DFT results

- BeOsSn [I4mm]: PBEsol volume of the conventional unit cell 85.50 Å³, number of formula units Z 2
- trigonal YSi5 [P3]: r2SCAN volume of the conventional unit cell (54 atoms) 1109 Å³, volume per atom 20.54 Å³
- rhombohedral Li3CaMnP3 [R-3]: PBE volume of the conventional unit cell (hexagonal axes) 873.5 Å³, number of formula units Z 6, volume per atom 18.20 Å³
- trigonal K2Y4C6Te5 [P-3m1]: r2SCAN+rVV10 volume of the conventional unit cell 389.6 Å³, number of formula units Z 1
- monoclinic Mg4PtAu3Ga2 [C2]: PBEsol volume of the conventional unit cell (20 atoms) 365.8 Å³
- monoclinic Sc6YInAl4N12 [Cm]: r2SCAN volume of the conventional unit cell 645.6 Å³, number of formula units Z 2
- orthorhombic ScCoNi2B2 [Cccm]: MS-B86bl volume of the conventional unit cell (24 atoms) 246.4 Å³
- hexagonal Co3Zn [P63/mmc]: r2SCAN volume of the conventional unit cell (Z = 2) 91.04 Å³
- cubic BAs [F-43m]: PBE volume of the conventional unit cell (8 atoms) 111.9 Å³, volume per atom 13.99 Å³
- monoclinic BaSrGeSe4 [Pm]: PET-OMAD-S (machine-learned potential) volume of the conventional unit cell 405.6 Å³, number of formula units Z 2
- tetragonal YZrPb [P4/nmm]: HSE06 volume of the conventional unit cell 160.6 Å³, number of formula units Z 2, volume per atom 26.77 Å³
- hexagonal Ti4GeC2Sb [P-6m2]: PBEsol volume of the conventional unit cell 110.2 Å³, number of formula units Z 1, volume per atom 13.77 Å³
- CsPbCl3 [Pnma]: PBEsol volume of the conventional unit cell (Z = 4) 647.9 Å³
- Zr3Te [I-4]: PBEsol volume of the conventional unit cell (32 atoms) 709.1 Å³, volume per atom 22.16 Å³
- hexagonal CuTaW3S8 [P63/mmc]: r2SCAN volume of the conventional unit cell (26 atoms) 456.0 Å³
- monoclinic Bi2P2S3 [C2/m]: PBEsol (remark: doubtful: the cells may differ in a second way, such as a distortion that only some of them made, so their differences needn't come from the stated change) volume of the conventional unit cell (Z = 2) 296.2 Å³